First-principles data

When NbInSn in Cmcm, no. 63 (in the unit cell of ZrInSn) is calculated with HSE06, the theoretical electronic band gap is 0.00 eV.
We ran PBEsol with spin–orbit coupling on ScSn2 in I41/amd and found that its (1/ρ)(dρ/dT) at room temperature is 0.35 % per K, its resistivity ρ at T = 77 K is 5.1 μΩ·cm, its electrical resistivity ρ at room temperature of a 8 nm wire oriented along the most favourable of the three axes is 38 μΩ·cm, its current-weighted electron mean free path at room temperature is 6.7 nm, its transport relaxation time τtr (Drude model, 300 K) is 9.9 fs and its κel at room temperature from the Wiedemann–Franz relation is 25 W/(m K).
When Sr₃Pd₃Bi₄ in I4̄3d, no. 220 is calculated with r2SCAN+rVV10, the theoretical Eg (with SOC) is 0.00 eV.
We ran r2SCAN with spin–orbit coupling on electrons in the conduction band of Pt₂NiGe in Fmmm, no. 69 (remark: The undoped crystal's own electrons and holes change the coefficient by 10 μV/K or more up to 10²¹ per cm³ at 300 K, up to 10²¹ at 600 K and up to 10²¹ at 900 K, and the second set's often at heavier doping and lower temperature too. Those values, of which some even have their sign reversed, hang on the overlap, and on giving electrons and holes the same relaxation time. HSE06 gives these bands no gap) and found that its maximum PF/τ at room temperature is 1.9 ×10¹⁰ W/(m K² s), its maximum PF/τ at 600 K is 4.5 ×10¹⁰ W/(m K² s) and its maximum PF/τ at 900 K is 13 ×10¹⁰ W/(m K² s).
When a-Sb₃₇S₆₃ is calculated with r2SCAN+rVV10 (remark: a learned potential made the glass), the ρ is 4.001 g/cm3 and the mean bond length is 2.491 Å.
When Ba₂CuS₃ in Immm, no. 71 is calculated with r2SCAN+rVV10, the ε1 at 633 nm is 6.1 and the imaginary permittivity ε″ at 633 nm is 1.3.
When V₄AuGeC₂ in P6̄m2, no. 187 is calculated with r2SCAN, the Im ε_inter at ħω = 0.5 eV is 49, the Im ε_inter at ħω = 0.75 eV is 53, the Im ε_inter at ħω = 1 eV is 51, the Im ε_inter at ħω = 1.25 eV is 45, the Im ε_inter at ħω = 1.5 eV is 29 and the Im ε_inter at ħω = 2 eV is 23.
When Te on Ga's site in defect chalcopyrite ZnGa2Te4 in I-4 (site 2c at 0 0.5 0.25) is calculated with HSE06, the E(3-/2-) - E_VBM is 1.79 eV and the E_CBM - E(3-/2-) is 0.01 eV.
When Zr₃Ni₂Ga₄ in C2/m, no. 12 is calculated with r2SCAN, the average Bader volume of Zr is 15.1 Å³, the average Bader volume of Ni is 14.9 Å³ and the average Bader volume of Ga is 18.5 Å³.
We ran r2SCAN on Mn2FePt8 in C2/m and found that its density of states at the Fermi level with spin-orbit coupling is 0.76 per eV per atom and its cohesive energy including spin-orbit coupling is 5.12 eV atom⁻¹.
When Zr₂TiTe₆ in C2/m, no. 12 is calculated with rVV10, the lowest ω_opt(Γ) (< 0 if imaginary) is 48.34 cm⁻¹.
We ran MACE-MPA-0 (machine-learned potential) on HfNiSi in F-43m and found that its cell volume per atom is 16.0 Å³/atom.
We ran r2SCAN+rVV10 with HSE06 band edges on a missing Zn atom in stannite-type Cu₂ZnSiTe₄ (in the growth environment that most promotes this defect) (remark: further charges may be stable) and found that its defect formation energy at mid-gap is 0.26 eV.
We ran HSE06 on C₂H₂KN₉ in P2₁/c, no. 14 and found that its theoretical direct band gap is 4.90 eV and its theoretical Eg (with SOC) is 4.87 eV.
We ran r2SCAN on Ba₂Ni₉B₆ in R3̄c, no. 167 and found that its Im ε_inter at ħω = 0.5 eV is 32, its Im ε_inter at ħω = 0.75 eV is 29, its Im ε_inter at ħω = 1 eV is 28, its Im ε_inter at ħω = 1.25 eV is 25, its Im ε_inter at ħω = 1.5 eV is 24 and its Im ε_inter at ħω = 2 eV is 17.
When K₃BiO₄ in P1̄, no. 2 (at T = 300 K) is calculated with r2SCAN, the phonon frequency below which 50% of the heat is carried for a grain size of 100 nm is 39 cm⁻¹ and the phonon frequency below which 90% of the heat is carried for a grain size of 100 nm is 165 cm⁻¹.
We ran PBEsol on In7NAs6 in R3m (remark: without LO-TO splitting) and found that its highest optical phonon frequency at Γ is 484 cm⁻¹.
When monoclinic gadolinium tungstate (at T = 600 K) is calculated with r2SCAN, the phonon frequency below which 50% of the heat is carried for a grain size of 100 nm is 48 cm⁻¹ and the phonon frequency below which 90% of the heat is carried for a grain size of 100 nm is 670 cm⁻¹.
When Ag₃PdF₆ in P2₁/c, no. 14 is calculated with r2SCAN, the avg. spin mag. moment per Pd (own + induced) is 1 μ_B.
We ran MACE-MPA-0 (machine-learned potential) on HfAu₅Zn₄ in P4/mmm, no. 123 and found that its B0 is 119 GPa.
We ran r2SCAN on Ca2CuGe in P21/m (remark: metallic, and in good metals electrons carry most of the heat) and found that its K/G is 1.55, its speed of longitudinal sound waves is 4.60 km/s, its transverse elastic wave velocity vt is 2.71 km/s, its average elastic wave velocity vm is 3.00 km/s, its characteristic Debye temperature Θ is 308 K and its minimum lattice thermal conductivity κ_min is 0.66 W/(m K).
We ran HSE06+BSE on silica in Ibam, no. 72 (P = 6 GPa) and found that its Eb^exc of the direct-exciton ground state is 0.809 eV, its E_opt (first bright exciton) is 6.716 eV and its RI at 589 nm (incl. excitons) is 1.660. As measured, SiO2 (quartz, P3121) at ambient pressure has a refractive index of 1.553 (at 589.3 nm, 293 K). As measured, SiO2 (α-quartz, P3121) at ambient pressure has an exciton binding energy of 0.6 eV (single crystal, approximate, absorption edge minus first exciton peak).
We ran r2SCAN on BiCuNiS3 in P212121 and found that its effective hole mass parallel to b is 0.86 mₑ, its mh* along c is 1.7 mₑ and its mh* along a is 3.3 mₑ.
We ran r2SCAN on SrCaPb in Pnma, no. 62 (at T = 300 K) and found that its 3rd-order/2nd-order force ratio in percent for thermal displacements with classical statistics is 19, its four-phonon scattering as a percentage of all scattering of heat-carrying phonons is 11 and its coherences' conductivity κC as a percentage of total lattice thermal conductivity is 4.
We ran r2SCAN+rVV10 with HSE06 band edges on HfRu(110) [Pm3̄m]/Bi₂In₄S₉(001) [P2₁/m] (remark: this method failed a lab check: a barrier's change between two metals on one substrate) and found that its barrier height ΦBp is 1.95 eV.
We ran r2SCAN+rVV10 on K₂IrBr₄F₂ in C2/m, no. 12 and found that its cell volume per atom is 25.5 Å³/atom.
We ran r2SCAN on Cu₂InGaO₄ in P3̄m1, no. 164 and found that its magnetic moment per atom is 0.00 Bohr magnetons per atom.
When La₃AsSe₆ in Cmc2₁, no. 36 is calculated with r2SCAN+rVV10, the energy above hull (E_hull) is 101 meV atom⁻¹, the E_coh is 4.93 eV atom⁻¹ and the mass density is 5.30 g/cm3.
When a Cr₅SiB₂(001) slab in I4/mcm, no. 140 is calculated with r2SCAN, the workfunction is 4.69 eV.
When CsNaF3 in C2/m is calculated with r2SCAN shifted to the HSE06 gap, the refractive index at 589 nm for light polarized along b is 1.41, the refractive index at 589 nm for light polarized along c is 1.42 and the refractive index along a* (λ = 589 nm) is 2.23.
When HfH2 on 3C-SiC(110) is calculated with r2SCAN, the interfacial energy γ is 2.01 J/m².
When Y₃AlN in Pm3̄m, no. 221 is calculated with r2SCAN, the plasma energy ħω_p is 3.21 eV, the vF,rms is 4.64 ×10⁵ m/s and the figure of merit ρ0λ is 22.4 ×10⁻¹⁶ Ω m².